DFT results

With SOGGA, we obtain for Mo3Ru3AgAl (Pmm2) a unit cell volume of 116.2 Å³, a number of formula units Z of 1 and a volume per atom of 14.53 Å³. With LDA, we obtain for Ge5Si3 (P3m1) a unit cell volume (8 atoms) of 169.8 Å³. Calculations on zinc-blende GaP (F-43m) with GFN1-xTB (tight binding) yield a volume of the conventional unit cell of 180.4 Å³, a number of atoms in the cell of 8 and a volume per atom of 22.55 Å³. Calculations on TaRu3 (P63/mmc) with HSEsol yield a volume of the unit cell of 112.4 Å³ and a number of atoms in the cell of 8. Calculations on Pd3In2As (Cmc21) with PET-OMat-S (machine-learned potential) yield a volume of the unit cell of 466.4 Å³ and a number of atoms in the cell of 24. With r²SCAN, we obtain for Sc2IrGa3 (Fmmm) a cell volume of 823.7 Å³ and a number of formula units Z of 8. With r²SCAN, we obtain for ZrNi2Si2 (I4/mmm) a unit cell volume of 135.6 Å³ and a number of atoms in the cell of 10. Calculations on RhCoHgAl (F-43m) with PBEsol yield a cell volume (16 atoms) of 227.3 Å³ and a volume per atom of 14.20 Å³. Calculations on Mg2SiO4 (Cmc21) with r²SCAN yield a cell volume V (28 atoms) of 242.8 Å³ and a volume per atom of 8.670 Å³. Calculations on GaAlN2O8 (C2) with SevenNet-0 (machine-learned potential) yield a unit cell volume of 269.7 Å³, a number of formula units Z of 2 and a volume per atom of 11.24 Å³. Calculations on chalcopyrite-type ZnSiP2 with vdW-DF2 yield a unit cell volume of 328.5 Å³ and a number of formula units Z of 4. With LDA, we obtain for MnSiSb2 (P3m1) a cell volume V of 101.3 Å³ and a number of atoms in the cell of 4.